Ca2RhZn3 intermetallic (space group R-3m) by PET-MAD-S 1.6 (machine-learned potential) => min. optical phonon freq. at Γ (imag. as negative) 96.61 cm-1
ordered Mg0.75Hg0.25S (space group P-43m), biaxially strained by +2% in the (110) plane by GGA-PBEsol => min. optical phonon freq. at Γ (imag. as negative) 55.22 cm-1, mean electronic dielectric constant ε∞ 5.158, polarization-averaged long-wavelength refractive index 2.271